Task: estimate the SevenNet-0 (machine-learned potential) result for In5MnPt6 (Immm) (remark: doubtful: it relaxed to a cell whose proportions differ from the given one's by over 8%).
Answer: unit cell volume 422.4 Å³, number of formula units Z 2 and volume per atom 17.60 Å³

Task: estimate the r²SCAN+rVV10 result for FrSbO3 (R-3).
Answer: unit-cell volume (hexagonal axes) 644.1 Å³ and number of atoms in the cell 30

Q: What does r²SCAN+U+rVV10 give for TlBiNiCl6 (P312)?
A: The volume of the conventional unit cell (Z = 1) is 262.8 Å³ and the volume per atom is 29.20 Å³.

Q: What does GGA-PBEsol give for MgCd5S2Se4 (Cm)?
A: The cell volume V is 639.5 Å³, the number of formula units Z is 2 and the volume per atom is 26.65 Å³.

Task: estimate the r²SCAN+SOC result for Y3RuGa3Ge2 (P-62m).
Answer: cell volume V 177.4 Å³, number of formula units Z 1 and volume per atom 19.71 Å³

Q: What does r²SCAN give for HfNb6P4 (P-6m2)?
A: The unit cell volume (Z = 1) is 179.9 Å³.

Q: What does r²SCAN give for Ta3Nb3CN5 (P4mm)?
A: The volume of the conventional unit cell is 131.4 Å³, the number of atoms in the cell is 12 and the volume per atom is 10.95 Å³.

Task: estimate the r²SCAN+rVV10 result for GaAlS2 (R3m).
Answer: cell volume V (hexagonal axes, 12 atoms) 259.2 Å³

Q: What does HSE give for LaCuIrP2 (I-4m2)?
A: The unit cell volume (10 atoms) is 165.1 Å³.

Task: estimate the PET-OMat-S (machine-learned potential) result for Ag2CuAl (Imm2).
Answer: cell volume V (8 atoms) 124.3 Å³ and volume per atom 15.54 Å³

Task: estimate the r²SCAN+rVV10 result for MgHfN2 (I41/amd).
Answer: cell volume (16 atoms) 177.3 Å³

Task: estimate the HSE result for Sn2Ge2RuP4 (P1).
Answer: unit cell volume (Z = 1) 178.6 Å³

Q: What does Stillinger-Weber (force field) give for CdZnSSe (R3m)?
A: The unit cell volume (hexagonal axes) is 283.2 Å³ and the number of formula units Z is 3.

Q: What does r²SCAN give for Ni3Ga2Si (P6/mmm)?
A: The conventional cell volume is 80.94 Å³ and the number of atoms in the cell is 6.

Q: What does r²SCAN give for La2IrAg (P21/m)?
A: The conventional cell volume (8 atoms) is 215.2 Å³.

Q: What does r²SCAN give for Ba2Sc2(B2O5)(BO3)2 (C2/c)?
A: The unit cell volume (76 atoms) is 937.1 Å³.

Task: estimate the GFN1-xTB (tight binding) result for 4H-SiC.
Answer: cell volume V (Z = 4) 90.36 Å³

Task: estimate the GGA-PBEsol result for Ta11NbCr4 (Pm-3m).
Answer: volume of the unit cell 256.5 Å³ and number of formula units Z 1

Task: estimate the LDA result for LiInO2 (P63/mmc).
Answer: unit cell volume 103.8 Å³ and number of atoms in the cell 8

Task: estimate the r²SCAN result for BaCaAg (Pmm2).
Answer: conventional cell volume (Z = 2) 245.2 Å³

Q: What does Tersoff (force field) give for zincite (ZnO)?
A: The cell volume V is 47.17 Å³, the number of atoms in the cell is 4 and the volume per atom is 11.79 Å³.

Q: What does optB88-vdW give for D022 VAl3?
A: The unit cell volume (Z = 2) is 118.0 Å³ and the volume per atom is 14.74 Å³.

Q: What does optB88-vdW give for Hf2RuZn (P4/mmm)?
A: The unit cell volume is 69.68 Å³, the number of formula units Z is 1 and the volume per atom is 17.42 Å³.

Q: What does SevenNet-0 (machine-learned potential) give for Ba2ZrSnO6 (P4/mmm)?
A: The unit-cell volume (Z = 1) is 150.5 Å³.

Task: estimate the GGA-PBEsol result for ZrMo3Hf2Ta2C4N4 (C2/m).
Answer: unit cell volume 350.2 Å³ and number of atoms in the cell 32

Q: What does GGA-PBEsol give for MgYCuP2 (P3m1)?
A: The cell volume (5 atoms) is 91.90 Å³.

Q: What does GFN1-xTB (tight binding) give for Al4P2AsSb (P-42m)?
A: The unit-cell volume (8 atoms) is 177.7 Å³ and the volume per atom is 22.21 Å³.

Task: estimate the r²SCAN+rVV10 result for Zr(CO3)2 (P31c).
Answer: conventional cell volume 970.6 Å³, number of atoms in the cell 72 and volume per atom 13.48 Å³

Task: estimate the r²SCAN result for LaCrO4Br (C2/m).
Answer: conventional cell volume 522.2 Å³ and number of formula units Z 4

Task: estimate the PBE+D3(BJ) result for VZr2S2Se4 (C2/m).
Answer: unit cell volume (18 atoms) 388.8 Å³ and volume per atom 21.60 Å³

Task: estimate the HSE result for TaW3 (Cmcm).
Answer: unit cell volume 259.9 Å³ and number of formula units Z 4

Task: estimate the HSE result for Pb7Ni8SiI8O48 (P1).
Answer: unit-cell volume 995.0 Å³, number of atoms in the cell 72 and volume per atom 13.82 Å³